Computed values

Zr2Ti2Zn in C2/c / r2SCAN / resistivity times mean free path along worst axis 33.1 ×10⁻¹⁶ Ω m²
Au2CsPuSb2 in P-3m1 / r2SCAN+rVV10 / field gradient Vzz (Cs) -7.01 ×10²¹ V/m² / quadrupole coupling size (Cs) 0.581 MHz / highest NQR line (Cs) 0.125 MHz / field gradient Vzz (Sb) -25.7 ×10²¹ V/m²
NiRhF6 in R-3 / r2SCAN+U / mean electron effective mass 12.00 electron masses
hexagonal Ti2AlC (0001)/cubic Cr (111) interface / r2SCAN+rVV10 / shortest distance across 2.48 Å
cubic CdS (110)/tetragonal AlInP2 (100) [zincblende (110)] interface / r2SCAN+rVV10 / work of separation 1.77 J/m² / shortest distance across 2.31 Å / interface dipole -0.21 eV
Cu3TiZn9 in C2/m / r2SCAN / log moment slope with log volume 7.33 / hydrostatic bulk modulus 111 GPa
CaIn5Ru in P4/mmm / r2SCAN / reflectance (450 nm) 60 % / reflectance (550 nm) 61 % / reflectance (633 nm) 59 % / reflectance (650 nm) 59 %
CdO in P6_3mc / r2SCAN + spin-orbit coupling (remark: The undoped crystal's own electrons and holes change the coefficient by 10 μV/K or more up to 10¹⁹ per cm³ at 300 K, up to 10²⁰ at 600 K and up to 10²⁰ at 900 K, and the second set's often at heavier doping and lower temperature too. Those values, of which some even have their sign reversed, hang on the gap, and on giving electrons and holes the same relaxation time. r2SCAN usually makes a gap too narrow) / undoped Seebeck coefficient with scattering by density of states (600 K) -45 μV/K / undoped Seebeck coefficient with scattering by density of states (900 K) -37 μV/K
La2N6PuU in P2_1/c / r2SCAN / nearest neighbours (Pu–N) 1.94 Å / nearest neighbours (U–N) 2.08 Å / nearest neighbours (La–N) 2.46 Å
SnTi6W in Amm2 / r2SCAN / formation energy -0.1 eV per atom
AuPd2Zr in Pmmn / r2SCAN / calculated band gap 0.0 eV
CaO6V2 in C2/c / r2SCAN shifted to the HSE06 gap / refractive index at long wavelengths 1.90 / electronic permittivity 3.62 / refractive index at 589 nm 1.96 / birefringence at long wavelengths 0.086 / birefringence at 589 nm 0.087 / Abbe number 22
P63mc CdSe(0001)A on P-3m1 Ag2BaS2(0001) / r2SCAN+rVV10 with HSE06 band edges / valence offset (film less substrate) 0.28 eV / conduction offset (film less substrate) -0.25 eV
SrHf15Ti16Al16 in P-3m1 / r2SCAN / formation energy -0.3 eV per atom
Hf2PtSi2 in P4/mbm, (100) surface, 9.5 Å thick film / r2SCAN / mean distance to the nearest neighbour 2.539 Å / distance between the film's outermost nuclei 8.384 Å / shortest distance between two atoms 2.350 Å
Sr2PtP3 in Fmmm / r2SCAN / mean interband ε2 from 800 to 2500 nm 13
Cs3I9Nb2 in P6_3/mmc / r2SCAN+rVV10 / mean Bader charge (Cs) 0.83 e / mean Bader charge (Nb) 1.37 e / mean Bader charge (I) -0.58 e
LaZn2 in P6_3/mmc / r2SCAN / reflectance (450 nm) 69 % / reflectance (550 nm) 73 % / reflectance (633 nm) 69 % / reflectance (650 nm) 68 %
AsCuFeO6 in C2/c / r2SCAN+U shifted to the HSE06 gap / calculated onset above band gap 0.01 eV / onset of direct absorption at 10 per μm 2.30 eV / direct absorption at 589 nm 0.00 per μm / efficiency of an ideal solar cell 0.5 μm thick by direct absorption 18.9 %
I41/a ZrGeO4(001) on Fm-3m SnTe(100) / r2SCAN+rVV10 / work of separation 0.374 J/m² / shortest distance across 2.29 Å / interface dipole -0.121 eV
Ge4Li10O16Zn3 in P1 / r2SCAN shifted to the HSE06 gap / onset of direct absorption at 1 per μm 5.29 eV / calculated onset above band gap 0.09 eV / onset of direct absorption at 10 per μm 5.75 eV / direct absorption at 589 nm 0.00 per μm / efficiency of an ideal solar cell 0.5 μm thick by direct absorption 0.0 %
CoK6Se4 in P6_3mc / r2SCAN+rVV10 / distance to the next valence band of its spin 0.00 eV
Cl3Pb3Sb in P2_1/m / r2SCAN+rVV10 / calculated band gap 0.9 eV
Cl6Cs2Pb in Fm-3m / r2SCAN+rVV10 / mean Bader basin volume (Cs) 36.3 Å³ / mean Bader basin volume (Pb) 16.1 Å³ / mean Bader basin volume (Cl) 31.5 Å³